First-principles data

Q: What does SevenNet-l3i5+D3(BJ) (machine-learned potential) give for montroydite (HgO) (Pnma)?
A: The unit-cell volume is 134.3 Å³, the number of formula units Z is 4 and the volume per atom is 16.79 Å³.

Task: estimate the PET-OMAD-S (machine-learned potential) result for MoW2 (I4/mmm).
Answer: unit-cell volume (Z = 2) 93.46 Å³

Q: What does r2SCAN give for O6PtSrW (P312)?
A: The unit-cell volume (Z = 1) is 127.2 Å³.

Task: estimate the MACE-MPA-0 (machine-learned potential) result for GdLiSe2 (R-3m).
Answer: unit-cell volume (hexagonal axes) 285.8 Å³, number of atoms in the cell 12 and volume per atom 23.82 Å³

Q: What does PBEsol give for RbK3N4F2 (Cm)?
A: The unit-cell volume is 376.4 Å³ and the number of atoms in the cell is 20.

Q: What does r2SCAN-L give for PtNiCuAl3 (P4mm)?
A: The unit-cell volume is 78.75 Å³ and the number of formula units Z is 1.

Q: What does optB86b-vdW give for CrF3 (R-3c)?
A: The unit-cell volume (hexagonal axes) is 277.0 Å³ and the number of formula units Z is 6.

Task: estimate the LDA result for Al4CoIr (P4/mmm).
Answer: unit-cell volume (6 atoms) 92.50 Å³ and volume per atom 15.42 Å³